In4P3Bi (Amm2) | PET-MAD-S 1.6 (machine-learned potential) | lowest optical phonon at the zone centre (negative if imaginary): 30.79 cm⁻¹
B19 TiPt, +3% [001] uniaxial strain | MEAM (force field) | lowest optical phonon at the zone centre (negative if imaginary): 100.1 cm⁻¹
NiSnF6 (R-3), at 2.5 GPa | PBEsol | lowest optical phonon at the zone centre (negative if imaginary): 151.5 cm⁻¹
cubic Na2PtF6 (sodium hexafluoroplatinate) (Fm-3m) | PET-MAD-S 1.6 (machine-learned potential) | lowest optical phonon at the zone centre (negative if imaginary): -112.6 cm⁻¹
orthorhombic Ba2CaF6 (Immm), lattice fixed to that of Ba2PbF6 | PBEsol | lowest optical phonon at the zone centre (negative if imaginary): -41.43 cm⁻¹ | mean electronic relative permittivity: 2.343 | long-wavelength refractive index (mean over directions): 1.531
tetragonal InAlP2 (I-42d), biaxially strained by -1.5% in the (001) plane | HSE06 | lowest optical phonon at the zone centre (negative if imaginary): 85.25 cm⁻¹
tetragonal Ti2Ag (I4/mmm), +1% [100] uniaxial strain | PBEsol | lowest optical phonon at the zone centre (negative if imaginary): 133.3 cm⁻¹
tetragonal Nb2TaMo3 (P4mm) | PBEsol | lowest optical phonon at the zone centre (negative if imaginary): 78.81 cm⁻¹ | resistivity from phonons at 300 K (in the basal plane): 4.876 μΩ cm | resistivity from phonons at 300 K (along c): 7.274 μΩ cm | electron-phonon coupling constant λ: 0.270 | electrons' mean free path at 300 K: 15.10 nm